## ZnLaCsTe3 (Cmcm, #63)
r2SCAN+rVV10 results
vibrational entropy (50 K): 63.0 J/(mol K)
vibrational entropy (100 K): 138.6 J/(mol K)
vibrational entropy (200 K): 233.4 J/(mol K)
vibrational entropy (298 K): 291.0 J/(mol K)
vibrational entropy (600 K): 394.8 J/(mol K)
vibrational entropy (1000 K): 471.0 J/(mol K)

## alpha-Sn (Fd-3m, #227)
r2SCAN meta-GGA results
vibrational entropy (50 K): 8.1 J/(mol K)
vibrational entropy (100 K): 18.7 J/(mol K)
vibrational entropy (200 K): 33.5 J/(mol K)
vibrational entropy (298 K): 42.9 J/(mol K)
vibrational entropy (600 K): 60.0 J/(mol K)
vibrational entropy (1000 K): 72.7 J/(mol K)
measured: standard entropy 44.8 J/(mol K) (gray, diamond, 298 K, third-law calorimetry)

## ordered Hf0.5Zr0.5SiO4 (I-4m2, #119)
r2SCAN meta-GGA results
vibrational entropy (50 K): 3.0 J/(mol K)
vibrational entropy (100 K): 16.2 J/(mol K)
vibrational entropy (200 K): 53.4 J/(mol K)
vibrational entropy (298 K): 88.2 J/(mol K)
vibrational entropy (600 K): 169.8 J/(mol K)
vibrational entropy (1000 K): 240.0 J/(mol K)

## PbAgNaBr4 (Imma, #74)
r2SCAN+rVV10 results
vibrational entropy (50 K): 87.5 J/(mol K)
vibrational entropy (100 K): 175.7 J/(mol K)
vibrational entropy (200 K): 286.3 J/(mol K)
vibrational entropy (298 K): 353.5 J/(mol K)
vibrational entropy (600 K): 474.6 J/(mol K)
vibrational entropy (1000 K): 563.5 J/(mol K)

## C9H7NO4Zn (C2/c, #15)
r2SCAN+rVV10 results
vibrational entropy (50 K): 15 J/(mol K)
vibrational entropy (100 K): 57 J/(mol K)
vibrational entropy (200 K): 145 J/(mol K)
vibrational entropy (298 K): 224 J/(mol K)
vibrational entropy (600 K): 429 J/(mol K)
vibrational entropy (1000 K): 634 J/(mol K)

## IrMn2S4 (P4122, #91)
r2SCAN meta-GGA results
vibrational entropy (50 K): 14.7 J/(mol K)
vibrational entropy (100 K): 52.5 J/(mol K)
vibrational entropy (200 K): 129.5 J/(mol K)
vibrational entropy (298 K): 188.3 J/(mol K)
vibrational entropy (600 K): 303.1 J/(mol K)
vibrational entropy (1000 K): 390.6 J/(mol K)

## Rh2BaGe2 (I4/mmm, #139)
r2SCAN meta-GGA results
vibrational entropy (50 K): 22.0 J/(mol K)
vibrational entropy (100 K): 64.5 J/(mol K)
vibrational entropy (200 K): 132.5 J/(mol K)
vibrational entropy (298 K): 178.5 J/(mol K)
vibrational entropy (600 K): 263.0 J/(mol K)
vibrational entropy (1000 K): 326.0 J/(mol K)

## K2Te2O5 (P21/c, #14)
r2SCAN meta-GGA results
vibrational entropy (50 K): 29.7 J/(mol K)
vibrational entropy (100 K): 86.4 J/(mol K)
vibrational entropy (200 K): 180.9 J/(mol K)
vibrational entropy (298 K): 250.2 J/(mol K)
vibrational entropy (600 K): 390.6 J/(mol K)
vibrational entropy (1000 K): 500.4 J/(mol K)

## BaSn2VF8 (P-1)
r2SCAN+U results
vibrational entropy (50 K): 43 J/(mol K)
vibrational entropy (100 K): 122 J/(mol K)
vibrational entropy (200 K): 262 J/(mol K)
vibrational entropy (298 K): 364 J/(mol K)
vibrational entropy (600 K): 560 J/(mol K)
vibrational entropy (1000 K): 710 J/(mol K)

## Ag2HgSnSe2S2 (Fmm2)
r2SCAN+rVV10 results
vibrational entropy (50 K): 89.6 J/(mol K)
vibrational entropy (100 K): 168.8 J/(mol K)
vibrational entropy (200 K): 280.8 J/(mol K)
vibrational entropy (298 K): 354.4 J/(mol K)
vibrational entropy (600 K): 490.4 J/(mol K)
vibrational entropy (1000 K): 591.2 J/(mol K)

## ordered Hf0.875Zr0.125O2 (P1, #1)
r2SCAN meta-GGA results
vibrational entropy (50 K): 3.3 J/(mol K)
vibrational entropy (100 K): 12.9 J/(mol K)
vibrational entropy (200 K): 35.7 J/(mol K)
vibrational entropy (298 K): 55.8 J/(mol K)
vibrational entropy (600 K): 100.2 J/(mol K)
vibrational entropy (1000 K): 136.8 J/(mol K)

## UCuBa2O6 (I4/m, #87)
r2SCAN meta-GGA results
vibrational entropy (50 K): 30 J/(mol K)
vibrational entropy (100 K): 90 J/(mol K)
vibrational entropy (200 K): 195 J/(mol K)
vibrational entropy (298 K): 274 J/(mol K)
vibrational entropy (600 K): 433 J/(mol K)
vibrational entropy (1000 K): 557 J/(mol K)

## scheelite-type NaTcO4 (I41/a)
r2SCAN meta-GGA results
vibrational entropy (50 K): 15.6 J/(mol K)
vibrational entropy (100 K): 47.4 J/(mol K)
vibrational entropy (200 K): 103.2 J/(mol K)
vibrational entropy (298 K): 145.2 J/(mol K)
vibrational entropy (600 K): 232.8 J/(mol K)
vibrational entropy (1000 K): 304.8 J/(mol K)

## K2O2 (Cmce)
r2SCAN meta-GGA results
vibrational entropy (50 K): 9.6 J/(mol K)
vibrational entropy (100 K): 35.6 J/(mol K)
vibrational entropy (200 K): 82.8 J/(mol K)
vibrational entropy (298 K): 116.4 J/(mol K)
vibrational entropy (600 K): 180.8 J/(mol K)
vibrational entropy (1000 K): 230.8 J/(mol K)

## GdCsSiS4 (P212121, #19)
r2SCAN+rVV10 results
vibrational entropy (50 K): 35.0 J/(mol K)
vibrational entropy (100 K): 86.8 J/(mol K)
vibrational entropy (200 K): 168.7 J/(mol K)
vibrational entropy (298 K): 227.5 J/(mol K)
vibrational entropy (600 K): 340.9 J/(mol K)
vibrational entropy (1000 K): 428.4 J/(mol K)

## C16H12MnN8 (C2/c, #15)
r2SCAN+rVV10 results
vibrational entropy (50 K): 67 J/(mol K)
vibrational entropy (100 K): 163 J/(mol K)
vibrational entropy (200 K): 322 J/(mol K)
vibrational entropy (298 K): 455 J/(mol K)
vibrational entropy (600 K): 796 J/(mol K)
vibrational entropy (1000 K): 1140 J/(mol K)